Computed values

Compound & Symmetry & Theory & Remark & Total magnetic moment [μB/formula unit] \\
\hline
tetragonal Sr2HfMnO6 & P4/mmm & WC & not the ground state & 3.01 \\
tetragonal Ca2NiN2 & I4/mmm & mBJ & - & 0.00 \\